Computed values

formula	space group	theory	result
HfSc3Ta4Ga4	I4mm	HSE06 hybrid DFT	unit-cell volume 463.5 Å³; number of atoms in the cell 24
RbNbO2	P63/mmc	HSE06 hybrid DFT	volume of the unit cell (8 atoms) 107.4 Å³; volume per atom 13.42 Å³
MoAl2	P4/mmm	PET-OMat-S (machine-learned potential)	unit cell volume (3 atoms) 57.40 Å³; volume per atom 19.13 Å³
ReB4	P63/mmc, No. 194	HSE06+D3	unit cell volume 77.20 Å³; number of atoms in the cell 10; volume per atom 7.720 Å³
γ′-Co3Ta	-	vdW-DF-cx	unit-cell volume (Z = 1) 46.44 Å³
AlBeLa	P-6m2, No. 187	DFT (PBE)	volume of the conventional unit cell (3 atoms) 67.86 Å³
Sn2PbHgS3Se	Pm, No. 6	PET-OMAD-S (machine-learned potential)	unit cell volume 191.5 Å³; number of formula units Z 1
SnFeMo	F-43m, No. 216	r2SCAN meta-GGA	unit cell volume (Z = 4) 199.6 Å³; volume per atom 16.63 Å³